Computed values

With optB88-vdW, we obtain for Ti2Co3NiAl6 [I4mm, #107] (pressure: 6 GPa) a mean density of states in a window of roughly ±0.4 eV centred on EF of 0.599 states/eV per atom.
Calculations on a (110) slab of Rb4NaVWO4F8 [Pmm2, #25] with r²SCAN+rVV10 yield a surface ionization potential of 5.68 eV.